First-principles data

r²SCAN run on CaRhZn4 (F-43m) finished: volume = 15.5 Å³ per atom
r2SCAN+rVV10 run on BiInMg (Pnma) finished: elastic constant (C11) = 39.6 GPa, elastic constant (C12) = 41.0 GPa, elastic constant (C13) = 30.7 GPa, elastic constant (C22) = 48.5 GPa, elastic constant (C23) = 34.6 GPa, elastic constant (C33) = 46.7 GPa
r2SCAN+rVV10 run on MnTlSbS3 (P21/m) finished: mean electron mass = 0.60 electron masses
r²SCAN run on Pb4IF7 (Cmcm) finished: gap slope with pressure = 96.1 meV/GPa, calculated gap slope with log volume = -3.99 eV, hydrostatic bulk modulus = 41.5 GPa
r2SCAN+U+rVV10 run on Sn2MnPbCl8 (P-1) finished: electron mass (at 10° from [111]) = 0.93 m_e, electron mass (at 2° from [01−1]) = 2.0 m_e, electron mass (at 27° from [1−10]) = 3.4 m_e
r²SCAN run on ThCr2Si2-type Rh2SrAs2 finished: energy of formation = -0.89 eV per atom
r²SCAN run on MgPd4Cu (C2/m) finished: electrons per atom (filled shells, Pd 4d) = 9.5, band centre from the Fermi level (filled shells, Pd 4d) = -2.46 eV, electrons per atom (filled shells, Cu 3d) = 9.8, band centre from the Fermi level (filled shells, Cu 3d) = -2.17 eV
r2SCAN with spin–orbit coupling run on epsilon-hafnium dihydride (remark: The undoped crystal's own electrons and holes change the coefficient by 10 μV/K or more up to 10²¹ per cm³ at 300 K, up to 10²¹ at 600 K and up to 10²¹ at 900 K, and the second set's often at heavier doping and lower temperature too. Those values, of which some even have their sign reversed, hang on the overlap, and on giving electrons and holes the same relaxation time. r2SCAN can close a real gap. HSE06 gives these bands no gap) finished: undoped carriers of each sign (300 K) = 1.3e+21 per cm³, undoped carriers of each sign (600 K) = 1.4e+21 per cm³, undoped carriers of each sign (900 K) = 1.6e+21 per cm³